Simulation summary

r2SCAN+U predicts that Ba3BiFe2O8 (P-3m1) has a 3d orbital population per Fe atom (occupied states) of 5.8, a Fe 3d-band center vs. VBM (occupied states) of -4.77 eV, a 2p orbital population per O atom (occupied states) of 5.2 and an O 2p-band center vs. VBM (occupied states) of -2.18 eV. r2SCAN meta-GGA gives the Nb-Pd-In compound NbPd4In (C2/m) a 5p orbital population per In atom (occupied states) of 2.2 and an E_F-referenced center of mass of the occupied In 5p partial DOS of -3.61 eV. r2SCAN+U+rVV10 predicts that FeBr2·4H2O (P21/c) has a θ_CW of -2.5 K. r2SCAN + SOC gives the Co-Ni-Rh compound CoNi3Rh3 (P63/m) a total spin magnetisation (μ₀M_spin) of 1.08 T. r2SCAN meta-GGA gives Ni2AlZr2N5 (nickel aluminum zirconium nitride) (Pm) (remark: the magnetic order is undecided) a maximum local magnetic moment of 0.86 Bohr magnetons, a magnetization of 0.11 T, an absolute spin polarisation at the Fermi level of 57 % and an energy change from FM to the most stable non-FM ordering of 0.0 meV per magnetic atom. r2SCAN + SOC gives hole carriers in Hf2N2Se (P63/mmc) (remark: The undoped crystal's own electrons and holes change the coefficient by 10 μV/K or more up to 10¹⁸ per cm³ at 900 K, and the second set's often at heavier doping and lower temperature too. Those values hang on the gap, and on giving electrons and holes the same relaxation time. r2SCAN usually makes a gap too narrow) a (PF/τ)_max (300 K, abs(S) ≥ 100 μV/K) of 4.7 ×10¹⁰ W/(m K² s). r2SCAN meta-GGA gives the Y-Pt-Al compound YPt2Al2 (I4/mmm) an electric field gradient V_zz at Y of 7.86 ×10²¹ V/m², a η_Q(Y) of 0.00, an electric field gradient V_zz at Al of -0.58 ×10²¹ V/m², a η_Q(Al) of 0.00, an absolute value of eQV_zz/h at the aluminum nucleus of 2.05 MHz and a highest pure quadrupole resonance frequency of aluminum of 0.615 MHz. r2SCAN meta-GGA predicts that the Cr-Ir compound CrIr3 (Pm-3m) (+0.75% biaxial strain in the (110) plane) has a magnetic moment per atom of 0.3 Bohr magnetons per atom. MACE-MPA-0 (machine-learned potential) gives the Rh-Ga compound Rh3Ga (Pm-3m) (remark: without LO-TO splitting) a highest optical phonon frequency at Γ of 207 cm⁻¹. DFT (PBEsol) gives Na2HfWO6 (sodium hafnium tungsten oxide) (R-3) (remark: doubtful) an effective mass of electrons of 0.51 mₑ. r2SCAN meta-GGA predicts that V4Rh5Sb5 (vanadium rhodium antimonide) (I-4) has an in-plane (ab) hole effective mass of 3.7 mₑ and an effective mass of holes in the c direction of 0.99 mₑ. r2SCAN+U gives cobalt tantalate (P321) an enthalpy of formation of -2.8 eV per atom. SevenNet-0 (machine-learned potential) gives BaAg2SnSe3Te (P1) (-3% biaxial strain in the (001) plane) a V/N of 30 Å3/atom. r2SCAN meta-GGA gives YMoB3 (yttrium molybdenum boride) (P21/m) a small-sphere absorption in water over the 400–700 nm range of 15 μm²/μm³ and a small-sphere absorption in water over the 700–1350 nm range of 5.6 μm²/μm³. r2SCAN+U and HSE06 predicts that InGeMoO6 (P42nm) has a C11 of 307 GPa, a C12 of 195 GPa, a C13 of 167 GPa, a C33 of 429 GPa, a C44 of 102 GPa and a C66 of 206 GPa. PET-MAD-S 1.6 (machine-learned potential) predicts that La2CuAu (Amm2) has a softest optical mode frequency at q = 0 (negative if unstable) of 66.90 cm⁻¹.